When BiGaO<sub>3</sub> (space group R3c, #161) is calculated with r²SCAN, the maximum thickness-mode coupling k_t² for longitudinal bulk acoustic waves is 39.6 %, the maximum longitudinal piezoelectric coefficient d<sub>33</sub> is 189.3 pC/N, the maximum longitudinal piezoelectric stress coefficient is 5.13 C/m2, the largest transverse piezoelectric stress coefficient e<sub>31</sub>,f of a film clamped in plane is 9.04 C/m2, the maximum piezoelectric voltage constant g<sub>33</sub> is 150.3 mV m/N and the maximum piezoelectric energy-harvesting FOM (e<sub>31</sub>,f)²/(ε_0ε_r) is 96.0 GPa.